First-principles data

Formula & Space group & Theory & Remark & Result \\
\hline
LiNiSbO4 & P4122 & r2SCAN+U & - & cell volume 312.2 Å³; number of atoms in the cell 28; volume per atom 11.15 Å³ \\
CdZn2SSe2 & Cm & PBE & - & cell volume 290.5 Å³; number of formula units Z 2 \\
La3Pt2Ge2 & Immm & HSE03+SOC & - & cell volume 355.5 Å³; number of formula units Z 2; volume per atom 25.39 Å³ \\
D022-TiGa3 & - & PBEsol & - & cell volume 121.6 Å³; number of atoms in the cell 8 \\
Sr2Zn2BiSbF2 & P4mm & PET-MAD-S 1.6 (machine-learned potential) & - & cell volume (Z = 1) 178.6 Å³; volume per atom 22.32 Å³ \\
ordered Hf0.5Zr1.5MoSi2 & Imma & PET-OMat-S (machine-learned potential) & - & cell volume 682.6 Å³; number of atoms in the cell 40 \\
ZrCuSiP & P4/nmm & PBEsol & - & cell volume (Z = 2) 118.3 Å³; volume per atom 14.79 Å³ \\
Na2BaSn & Pmmn & PBE & - & cell volume (Z = 2) 291.6 Å³; volume per atom 36.45 Å³ \\
RaPbDyTaO6 & P21/c & r2SCAN & - & cell volume (Z = 4) 615.6 Å³ \\
NbOS & Pmn21 & MACE-MPA-0 (machine-learned potential) & - & cell volume (6 atoms) 94.08 Å³ \\
Sc3Ni4Zn2 & C2/m & r2SCAN+rVV10 & - & cell volume (18 atoms) 260.5 Å³; volume per atom 14.47 Å³ \\
tungsten(VI) sulfide & P4/ncc & PBEsol & - & cell volume 385.9 Å³; number of atoms in the cell 16; volume per atom 24.12 Å³ \\
VAu2 & I4/mmm & HSE06 & not the ground state & cell volume 103.3 Å³; number of atoms in the cell 6 \\
ZrSnS4 & P2/m & PBE+D3(BJ) & - & cell volume (6 atoms) 133.0 Å³; volume per atom 22.16 Å³ \\
RbBiO2 & C2/c & MACE-MPA-0 (machine-learned potential) & - & cell volume (16 atoms) 372.5 Å³ \\
Ag5FCl4 & I4/mmm & PBEsol & - & cell volume 408.3 Å³; number of formula units Z 2 \\